DFT results

ZrAuF6 (P-1) by r²SCAN+D3(BJ) -> conventional cell volume (8 atoms) 120.8 Å³, volume per atom 15.10 Å³
MnTiO3 (R3c) by MACE-MPA-0 (machine-learned potential) -> unit cell volume (hexagonal axes) 343.6 Å³, number of formula units Z 6, volume per atom 11.45 Å³
BaLu2Zr (P-6m2) by PBEsol -> unit-cell volume (4 atoms) 120.8 Å³
froodite (PdBi2) by r2SCAN -> unit-cell volume 308.0 Å³, number of formula units Z 4, volume per atom 25.67 Å³